DFT results

Task: estimate the DFT-LDA result for orthorhombic MnFeGe (space group Pmmn) (at p = 4 GPa).
Answer: calculated E_gap 0.00 eV

Task: estimate the r²SCAN result for tetragonal MoIr5Ga4 (space group P4/mmm).
Answer: real relative permittivity (n² − k²) at 633 nm -1.0 and imaginary part of the dielectric function at 633 nm 19

Task: estimate the r²SCAN result for rhombohedral Y8ZnSe4S3 (space group R-3m) (remark: metallic, and in good metals electrons carry most of the heat).
Answer: bulk modulus divided by modulus of rigidity 1.77, longitudinal wave speed c_L 5.13 km/s, transverse sound velocity 2.91 km/s, mean sound velocity v_m 3.24 km/s, θ_D 339 K and κ_min 0.75 W m⁻¹ K⁻¹

Task: estimate the r²SCAN result for rhombohedral W2CoAl3 (space group R-3m) (under biaxial strain of +3% in the (0001) plane).
Answer: volume per atom 14.2 Å³/atom

Q: What does r2SCAN+rVV10 give for a hexagonal Cr2AlC(0001)/orthorhombic Ti6Ge5(110) stack?
A: The work of separation is 4.68 J/m², the shortest distance across the interface is 2.30 Å and the contact potential difference is 0.164 eV.

Q: What does r²SCAN give for monoclinic Tl2Cu2CrSe4 (space group C2/m)?
A: The principal EFG component V_zz at the Tl site is -3.99 ×10²¹ V/m², the Tl-site field-gradient asymmetry parameter is 0.72, the principal EFG component V_zz at the Cu site is -2.91 ×10²¹ V/m², the Cu-site field-gradient asymmetry parameter is 0.59, the absolute value of the nuclear quadrupole coupling constant of copper is 15.5 MHz and the highest zero-field quadrupole resonance frequency of the Cu nuclei is 8.17 MHz.

Task: estimate the GGA-PBEsol result for triclinic Ca2Bi2O7 (space group P-1).
Answer: calculated direct band gap 0.848 eV

Task: estimate the GGA-PBEsol result for tetragonal In2SnS (space group I-42d) (under biaxial strain of -0.75% in the (001) plane).
Answer: elastic strain energy 0.517 meV atom⁻¹ and ⟨σ_∥⟩ (tension positive) -0.365 GPa

Q: What does r²SCAN give for monoclinic Hf4CoCuP2 (space group Pm)?
A: The Co–P nearest-neighbor distance is 2.31 Å, the Cu–P nearest-neighbor distance is 2.32 Å, the Hf–Co nearest-neighbor distance is 2.60 Å and the Hf–P nearest-neighbor distance is 2.64 Å.

Task: estimate the OFR2 result for cubic TiCr2 (space group Fd-3m).
Answer: density of states N(E) averaged over approximately E_F ± 0.4 eV 0.637 states/eV per atom

Q: What does r²SCAN give for tetragonal Mg2HfIn (space group P4/mmm)?
A: The real relative permittivity (n² − k²) at 633 nm is 1.8 and the imaginary part of the dielectric function at 633 nm is 19.

Q: What does HSE give for triclinic C10H18Cl3EuN2O5 (space group P-1)?
A: The calculated direct gap E_g^dir is 2.05 eV.

Task: estimate the r²SCAN result for Ti6Al2N (space group I4/mmm).
Answer: ε_2^inter(3 eV) 12 and ε_2^inter(5 eV) 6.2

Task: estimate the r2SCAN+rVV10 with HSE06 band edges result for a missing Cl atom in triclinic C12H12CdCl2N2O2 (space group P-1) (in equilibrium with the host's decomposition products) (remark: further charges may be stable).
Answer: defect formation energy ΔH_D,q (q = +1, E_F = E_V) -1.51 eV

Q: What does r2SCAN shifted to the HSE06 gap give for monoclinic SrHg2O2Cl2 (space group P21/c)?
A: The static refractive index n(0) is 2.00, the high-frequency dielectric constant is 4.00, the n at 589 nm is 2.06, the birefringence in the long-wavelength limit is 0.040, the birefringence Δn at 589 nm is 0.049 and the Abbe value is 23.

Q: What does r²SCAN give for cubic Nd3Tl (space group Pm-3m)?
A: The net magnetisation without the 4f contribution is 1.22 μB per formula unit, the magnetization excluding 4f moments is 0.12 T and the Fermi-level spin polarization in percent (4f moments excluded) is 2.

Q: What does r²SCAN give for YCo(CN)6 (space group P63/mmc)?
A: The electron–LO-phonon coupling constant α_e is 2.65, the polaron binding energy E_pol (electron) is 118 meV, the polaron effective mass m*_p (electron) is 2.4 m0 and the ⟨ħω_LO⟩ is 43 meV.

Q: What does r²SCAN give for rhombohedral CaMg2Ni9 (space group R-3m)?
A: The theoretical density is 6.54 g/cc, the energy relative to the most stable decomposition products is -2 meV atom⁻¹, the cohesive energy (E_coh) is 4.07 eV/atom and the electronic DOS g(E_F) is 0.75 per eV per atom.

Q: What does r²SCAN give for triclinic Ca10Al6Si13N30 (space group P1)?
A: The distance to the convex hull is 63 meV atom⁻¹, the cohesive energy (E_coh) is 5.60 eV/atom and the theoretical density is 3.25 g/cc.

Task: estimate the r2SCAN+rVV10 result for trigonal Cd3SeS2 (space group P-3m1).
Answer: formation energy -0.71 eV/atom

Q: What does TPSS give for tetragonal HfZrInGa (space group P4mm)?
A: The volume per atom is 19.8 Å³/atom.

Q: What does r2SCAN+rVV10 give for monoclinic K3TlNp2S6 (space group C2/m)?
A: The average electron effective mass is 36.00 m0.

Q: What does r²SCAN give for tetragonal HfTiV2Ge2 (space group I4mm)?
A: The absolute local spin moment on V including SOC is 0.96 μB.

Q: What does HSE06+SOC give for positive charge carriers (holes) in monoclinic Sb2OSe2 (space group C2/m)?
A: The maximum S²σ/τ at 300 K is 24 ×10¹⁰ W/(m K² s), the maximum S²σ/τ at 600 K is 34 ×10¹⁰ W/(m K² s) and the maximum S²σ/τ at 900 K is 38 ×10¹⁰ W/(m K² s).